First-principles data

| formula | space group | functional | remark | magnetic moment per formula unit [μB] |
|---|---|---|---|---|
| triclinic Sc24CrSe23S24 | P1 | r2SCAN | - | 0.00 |
| tetragonal Cs3CuSi4 | P-4m2 | HSE06 | - | 0.00 |
| orthorhombic Sc6Cr2In | Immm | PBE | - | 0.01 |
| Fe13CoIr2 | P4/mmm | HSE06 | another spin order may be lower | 42.40 |
| trigonal HgCd2Te3 | P3m1 | r²SCAN+rVV10 | - | 0.00 |
| Rb2YF5 | Cmcm | r2SCAN | - | 0.00 |
| orthorhombic InRuO3 | Cmcm | r2SCAN | - | 0.00 |
| rhombohedral Co2PCl | R3m | LDA | doubtful: it relaxed to a cell whose proportions differ from the given one's by over 8%; another spin order may be lower | 1.19 |
| CsCl-type CoSi | Pm-3m | PW91 | - | 0.61 |
| Pd8In | I4/mmm | PBE | - | 0.00 |
| triclinic (H3O)3(N2O5)(NO3)3 | P1 | r²SCAN+rVV10 | - | 0.00 |
| ScHfI6 | P-31m | r²SCAN+rVV10 | - | 0.00 |
| tetragonal SrRuO4 | I41/a | r2SCAN | - | 0.00 |
| BaAu2S2 | I41/amd | r2SCAN | - | 0.00 |
| Cs2HfCl6 | Fm-3m | r²SCAN+rVV10 | - | 0.00 |
| MnS2 | Pnnm | r2SCAN | not the ground state | 0.99 |
| AcOBr | P4/nmm | vdW-DF3-opt2 | - | 0.00 |
| rhombohedral Ca3Mn2Ni7 | R-3m | r2SCAN | - | 10.05 |
| trigonal Na3Cu3Zn2NiO6 | P31m | vdW-DF2 | another spin order may be lower | 1.94 |
| orthorhombic Th4Ge3Bi | Cmcm | r²SCAN+rVV10 | - | 0.00 |
| cubic Rb2PaCl6 | Fm-3m | HSEsol | - | 1.00 |
| orthorhombic CaPdSb | Pnma | r²SCAN+rVV10 | - | 0.00 |
| Cr2Rh2N | P4/mmm | r2SCAN | - | 0.00 |
| cubic Na2LiMoF6 | Fm-3m | HSE06 | another spin order may be lower | 3.0 |